First-principles data

SevenNet-l3i5 (machine-learned potential) predicts that MnMoRh$_{2}$ (P4/mmm, No. 123) (remark: not the ground state) has a volume per atom of 14.2 A^3/atom.
r²SCAN gives CuPO$_{4}$ (C2/c, No. 15) a calculated bandgap of 0.95 eV.
rVV10 predicts that In$_{3}$Te$_{4}$ (R-3m, No. 166) (biaxially strained by +1% in the (0001) plane) has a lowest zone-center optical phonon frequency (negative if imaginary) of 13.64 1/cm.
r²SCAN gives amorphous Sc$_{2}$O$_{3}$/Al$_{2}$O$_{3}$/Ta$_{2}$O$_{5}$-doped SiO$_{2}$ (13.6 mol% Sc$_{2}$O$_{3}$, 6.8 mol% Al$_{2}$O$_{3}$ and 3.1 mol% Ta$_{2}$O$_{5}$) (remark: a learned potential made the glass) an energy of formation (E$_{form}$) of -3.073 eV per atom.
r²SCAN+rVV10 predicts that In$_{5}$Bi$_{2}$ (C2/m, No. 12) has an electronic density of states at the Fermi level N(E$_{F}$) of 0.44 per eV per atom.
r²SCAN predicts that C15 YRh$_{2}$ has a V$_{zz}$(Y) of 0.00 ×10²¹ V/m², a V$_{zz}$(Rh) of -5.54 ×10²¹ V/m² and a Rh-site field-gradient asymmetry parameter of 0.00.
r²SCAN+U predicts that MoSiP3O11 (R-3c) has a CBM effective mass of 18.00 m₀.
r²SCAN+rVV10 with HSE06 band edges predicts that a substitutional bromine impurity at the sulfur site in CsCuS$_{4}$ (P2$_{1}$2$_{1}$2$_{1}$, No. 19) (site 4a: 0.18 0.9 0.1) has a number of unpaired spins in charge state +1 of 0.00, a number of unpaired spins in charge state 0 of 1 and a number of unpaired spins in charge state -1 of 0.00.
r²SCAN+rVV10 predicts that cubic NbO(100) on top of cubic NiAl(110) has a work of separation (WoS) of 3.33 J m⁻², a shortest nearest-neighbour distance across the interface of 2.44 Å and a work function difference (film minus the substrate) of -1.76 eV.
r²SCAN gives V$_{2}$RuGa (F-43m, No. 216) a V–Ga nearest-neighbor distance of 2.61 Å, a V–Ru nearest-neighbor distance of 2.61 Å and a shortest V–V bond length of 2.61 Å.
r²SCAN+rVV10 gives Zn$_{2}$PdCl$_{8}$ (C2/m, No. 12) a volume per atom of 24.0 A^3/atom.
r²SCAN gives Cu$_{3}$Al (Pmmn, No. 59) (T = 300 K) a size of cubic forces relative to harmonic forces in per cent for classical thermal motion of 19, a percentage contribution of four-phonon processes to the scattering of heat-carrying phonons of 9 and a coherences' conductivity κ$_{C}$ as a percentage of total lattice thermal conductivity of 3.
r²SCAN predicts that RbScCr$_{2}$O$_{8}$ (C2/m, No. 12) has an electronic part of the relative permittivity (ε$_{el}$) of 3.20, a phonon contribution to the static permittivity of 5.67, an index of refraction (n) of 1.79, an optical birefringence of 0.158, a normal-incidence reflectivity from ε$_{∞}$ of 0.080 and a clamped-ion polarisability of 20.7 Å³ per formula unit.
r²SCAN+SOC predicts that holes in the valence band of CaBi$_{2}$ (Cmcm, No. 63) (remark: The undoped crystal's own electrons and holes change the coefficient by 10 μV/K or more up to 10²¹ per cm³ at 300 K, up to 10²¹ at 600 K and up to 10²¹ at 900 K, and the second set's often at heavier doping and lower temperature too. Those values, of which some even have their sign reversed, hang on the overlap, and on giving electrons and holes the same relaxation time. r2SCAN can close a real gap) has a S (600 K, doping 1e+18 cm⁻³) of -32 uV/K, a S (600 K, doping 1e+19 cm⁻³) of -32 uV/K, a S (600 K, doping 1e+20 cm⁻³) of -32 uV/K and a S (600 K, doping 1e+21 cm⁻³) of -28 uV/K.
r²SCAN predicts that Fe$_{36}$Co$_{32}$Ta$_{20}$W$_{12}$ metallic glass (remark: a learned potential made the glass) has a harmonic phonon specific heat at 500 K of 0.250 J/(g K) and a harmonic phonon specific heat at 600 K of 0.252 J/(g K).
r²SCAN+rVV10 shifted to the HSE06 gap predicts that NaTlInCl$_{3}$ (P2$_{1}$/m, No. 11) has a calculated onset–gap separation (E$_{onset}$ − E$_{gap}$) of 0.00 eV, a photon energy at which the direct absorption coefficient reaches 10 μm⁻¹ of 1.41 eV and a maximum theoretical PV efficiency for a 0.5-micrometer-thick absorber (direct absorption only) of 32.9 %.